Simulation summary

[DFT-r2SCAN] Zr2TiAl (Fm-3m): volume of the unit cell = 322.1 Å³, number of atoms in the cell = 16
[DFT-PBEsol] PbZn3Te4 (R3m): unit cell volume (hexagonal axes, 24 atoms) = 756.5 Å³
[N12] IrGa2 (Fm-3m): conventional cell volume = 201.2 Å³, number of formula units Z = 4
[r²SCAN+rVV10] In4As2Se3 (Cc): volume of the conventional unit cell (36 atoms) = 1044 Å³
[DFT-HSE06] ScLaPt2Al2 (P-3m1): conventional cell volume = 120.9 Å³, number of formula units Z = 1
[MACE-MPA-0 (machine-learned potential)] rhombohedral BaNi2Si (R-3m): volume of the conventional unit cell (hexagonal axes, Z = 3) = 243.3 Å³
[PET-OMAD-S (machine-learned potential)] monoclinic Cu2Al (C2/c): unit-cell volume (12 atoms) = 147.0 Å³
[PET-OMat-S (machine-learned potential)] monoclinic TiGa2AlP4 (Pm): conventional cell volume (8 atoms) = 171.0 Å³
[DFT-PBEsol] Ti2VCr2N5 (R3m): volume of the unit cell (hexagonal axes, Z = 3) = 263.5 Å³
[DFT-r2SCAN] orthorhombic TiCuAl (Amm2): conventional cell volume (24 atoms) = 347.8 Å³, volume per atom = 14.49 Å³
[Stillinger-Weber (force field)] CdZn2SSe2 (C222): unit cell volume = 266.5 Å³, number of formula units Z = 2
[PET-OMat-S+D3(BJ) (machine-learned potential)] rhombohedral SmSI (R-3m): unit cell volume (hexagonal axes, Z = 6) = 577.0 Å³
[r²SCAN+rVV10] LiSbS2 (Fd-3m): unit cell volume = 1291 Å³, number of atoms in the cell = 64, volume per atom = 20.17 Å³
[PET-OMat-S (machine-learned potential)] monoclinic SrY4Se5 (C2/m): cell volume (Z = 2) = 505.0 Å³, volume per atom = 25.25 Å³
[r²SCAN+rVV10] triclinic C11H7Br2N5O6 (P-1): unit cell volume (Z = 2) = 714.9 Å³, volume per atom = 11.53 Å³
[MS2] rhombohedral ordered PbS0.2Te0.8 (R-3m): conventional cell volume (hexagonal axes) = 958.7 Å³, number of atoms in the cell = 30
[DFT-r2SCAN] monoclinic Pb4SiO4Br4 (P2_1/c): unit cell volume = 1254 Å³, number of formula units Z = 4, volume per atom = 24.12 Å³
[DFT-r2SCAN] Sc5SeP4 (R-3m): cell volume (hexagonal axes, Z = 3) = 573.7 Å³, volume per atom = 19.12 Å³
[MS0] BeHgZnTe3 (Imm2): volume of the conventional unit cell (12 atoms) = 336.9 Å³
[r²SCAN+rVV10] rhombohedral MoSe (R-3m): conventional cell volume (hexagonal axes) = 231.7 Å³, number of atoms in the cell = 12, volume per atom = 19.31 Å³
[DFT-PBEsol] cubic HfPdAgCd (F-43m): unit cell volume = 280.8 Å³, number of formula units Z = 4
[DFT-r2SCAN] monoclinic Li2Co3O6 (C2/m): cell volume = 190.7 Å³, number of atoms in the cell = 22
[r²SCAN+rVV10] V (Im-3m): conventional cell volume = 26.42 Å³, number of atoms in the cell = 2
[PET-OMAD-S (machine-learned potential)] orthorhombic HfPtSi2 (Pmn2_1): cell volume V = 121.7 Å³, number of formula units Z = 2
[DFT-r2SCAN] hexagonal Gd2In (P6_3/mmc): conventional cell volume (6 atoms) = 173.2 Å³, volume per atom = 28.86 Å³
[DFT-r2SCAN] rhombohedral BaTiO3: unit cell volume (hexagonal axes) = 195.4 Å³, number of formula units Z = 3
[PBE+U] orthorhombic CaMn3Pt4O12 (Immm): unit cell volume = 462.8 Å³, number of atoms in the cell = 40, volume per atom = 11.57 Å³
[DFT (LDA)] monoclinic BAl3P4 (Cc): unit cell volume = 563.8 Å³, number of formula units Z = 4, volume per atom = 17.62 Å³
[DFT-PBEsol] monoclinic ordered AlAs0.2Sb0.8 (Cm): unit cell volume (20 atoms) = 556.8 Å³
[DFT-r2SCAN] rhombohedral Cd3Zn2S3Se2 (R3m): cell volume V (hexagonal axes) = 728.5 Å³, number of atoms in the cell = 30
[r²SCAN+rVV10] tetragonal VNi8 (I4/mmm): cell volume = 189.5 Å³, number of formula units Z = 2
[DFT-r2SCAN] Ca2RhZn6 (R-3m): unit cell volume (hexagonal axes, Z = 6) = 954.2 Å³